First-principles data

When V3Te4 in C2/m, monoclinic is calculated with r2SCAN (remark: the magnetic order is undecided), the total magnetic moment is 7.01 μB/formula unit.

When BeCrF4 in C2/c is calculated with r2SCANh, the net moment per formula unit is 4.00 μB.